Crystal	Symmetry	Functional	Heat capacity at constant volume (50 K) [J/(mol K)]	Heat capacity at constant volume (100 K) [J/(mol K)]	Heat capacity at constant volume (200 K) [J/(mol K)]	Heat capacity at constant volume (298 K) [J/(mol K)]	Heat capacity at constant volume (600 K) [J/(mol K)]	Heat capacity at constant volume (1000 K) [J/(mol K)]	lab value
ZrMnP	Pnma	r²SCAN	8.4	32.4	57.9	66.3	72.6	74.1	-
ilmenite-type ZnTiO₃	-	r²SCAN	11.5	36.0	74.5	95.0	115.5	121.5	-
rhombohedral BaIr₂O₆	R3	r²SCAN	34.2	73.8	135.9	171.9	207.9	218.7	-
trigonal AgNiRuF₆	P3̄1c	r2SCAN+U	47.7	99.9	164.7	192.6	215.1	221.4	-
rhombohedral Sr₃EuRhO₆	R3̄c	r²SCAN	43	112	195	231	262	270	-
breathing pyrochlore CuGaCr₄S₈	-	r²SCAN	45	144	263	305	337	344	-
cubic YF₃	Pm3̄m	r²SCAN	28.0	54.0	77.6	87.6	96.4	98.4	YF3 (orthorhombic, Pnma): heat capacity 22.759 cal/(mol K) (298 K)
orthorhombic CuAlTeS	I2₁2₁2₁	r²SCAN	30.0	57.2	82.4	90.8	97.2	98.8	-
orthorhombic La₂MnN₃	Immm	r²SCAN	23.4	62.4	107.4	126.6	142.8	147.0	-
monoclinic TlCu(SeO₄)(OH)	P2₁/m	r2SCAN+rVV10	52.2	88.2	133.2	161.1	197.1	209.7	-
triclinic WCl₄	P1̄	r2SCAN+U+rVV10	38.0	73.0	104.5	114.5	122.0	123.5	WCl4 (C2/m): heat capacity 129.7 J/(mol K) (298 K)
hexagonal Ba₂FeNbO₆	P6₃/mmc	r2SCAN+U	41	100	172	205	236	244	-
LiSr3NbO6	R-3c	r²SCAN	48	118	195	229	261	270	-
Pd7Se4	P21212	r²SCAN	101	195	250	263	272	273	-
inverse spinel MgIn₂O₄	P4₁22	r²SCAN	18.9	51.8	107.1	135.8	163.1	170.1	-
monoclinic Li₂C₂O₄	P2₁/c	r²SCAN	18.4	49.6	95.2	122.4	163.2	182.4	-